First-principles data

Formula; Space group; Functional; Static dielectric constant used in the polaron calculation
K2PdC2; #164; DFT-r2SCAN; 9.9
LiAgSe; #216; DFT-r2SCAN; 14.0